DFT results

- Ta5W4Rh (space group P4/mmm, no. 123): r2SCAN average Bader charge of Ta 0.82 e, average Bader charge of W -0.71 e, average Bader charge of Rh -1.27 e
- Pd2PtAu2 (space group R-3m, no. 166): r2SCAN average Bader charge of Pd 0.08 e, average Bader charge of Pt -0.10 e, average Bader charge of Au -0.03 e
- Ag2Au6Sb (space group Cmmm, no. 65): r2SCAN average Bader charge of Ag 0.28 e, average Bader charge of Au -0.17 e, average Bader charge of Sb 0.48 e
- Rb3PbGe2Cl9 (space group P-3m1, no. 164): r2SCAN+rVV10 average Bader charge of Rb 0.90 e, average Bader charge of Pb 1.29 e, average Bader charge of Ge 1.19 e, average Bader charge of Cl -0.71 e
- CoIrSe6 (space group P-1, no. 2): r2SCAN average Bader charge of Co 0.53 e, average Bader charge of Ir 0.22 e, average Bader charge of Se -0.12 e
- α-lanthanum disulfide: r2SCAN average Bader charge of La 1.92 e, average Bader charge of S -0.96 e
- ScMg3Zn8 (space group R3m, no. 160): r2SCAN average Bader charge of Sc 1.43 e, average Bader charge of Mg 1.55 e, average Bader charge of Zn -0.76 e
- TaCoRuIr (space group Pmmm, no. 47): r2SCAN average Bader charge of Ta 1.53 e, average Bader charge of Co 0.01 e, average Bader charge of Ru -0.44 e, average Bader charge of Ir -1.10 e